r2SCAN run on Bi3 Nb12 Sb1 in Pmmm, #47 finished: g(E_F) = 0.32 per eV per atom
r²SCAN+rVV10 run on Si1 Te1 in R3m, #160 finished: E_form = 0.23 eV per atom
r2SCAN run on KZnRhF6 in Imma finished: electron density-of-states effective mass = 5.1 m₀, conduction-band effective DOS at 300 K = 2.9e+20 cm⁻³, energy of the next conduction band above the lowest one = 0.72 eV, m_h = 5.4 m₀, hole density-of-states effective mass = 10 m₀, effective valence band density of states (300 K) = 8e+20 cm⁻³
r2SCAN run on Ag2 Al1 Mg3 Y3 in P6̄2m, #189 finished: mean Y Bader volume = 18.8 Å^3, mean Mg Bader volume = 9.2 Å^3, mean Ag Bader volume = 40.8 Å^3, mean Al Bader volume = 47.4 Å^3
r²SCAN with HSE06 band edges run on BaCu2O2 in I41/amd, Dy on Cu's site (remark: further charges may be stable) finished: emission bandwidth at 300 K for hole capture by a center of charge +1 = 0.37 eV
r²SCAN+rVV10, corrected for spin-orbit coupling run on In2 O16 Rb2 Te6 in P1̄, #2 finished: E_form = -1.42 eV per atom
PBE0 run on Ni31Si12 in P321 finished: second-order elastic constant C33 = 298 GPa, second-order elastic constant C44 = 58.1 GPa, second-order elastic constant C66 = 66.5 GPa
r²SCANh run on Ca2 Li1 Mg3 Na2 P1 Sb2 Sr1 Te3 in Cm, #8 finished: calculated smallest valence-to-conduction band separation at the same k-point = 2.80 eV, D_calc = 3.70 g/cc, E_compound − E_competing phases = 86 meV per atom
r²SCAN+rVV10 run on Bi3 Ca1 Pd2 in Pmc2₁, #26 finished: interband contribution to ε_2 at 0.5 eV = 123, interband contribution to ε_2 at 0.75 eV = 60, interband contribution to ε_2 at 1 eV = 38, interband contribution to ε_2 at 1.25 eV = 36, interband contribution to ε_2 at 1.5 eV = 26, interband contribution to ε_2 at 2 eV = 20
r²SCAN+U run on B5 Gd1 Ni1 O10 in P2₁/c, #14 finished: elastic tensor component C44 = 110 GPa, elastic tensor component C55 = 84.5 GPa, elastic tensor component C66 = 94.3 GPa, elastic tensor component C15 = 39.9 GPa, elastic tensor component C25 = 13.8 GPa, elastic tensor component C35 = -0.9 GPa
r²SCAN+rVV10 run on rhombohedral MoS₂(0001)/InGaP₂(112) [zincblende (110)] interface finished: work of separation W_sep = 0.268 J/m2, shortest interatomic distance across the interface = 3.27 Å, interface dipole = 0.0714 eV
r²SCAN+rVV10 with HSE06 band edges run on Nb₄O₅(101) on top of InSe(0001) (P6̄m2) (remark: this method failed a lab check: a barrier's change between two metals on one substrate) finished: electron barrier height = 0.32 eV, hole barrier height = 0.78 eV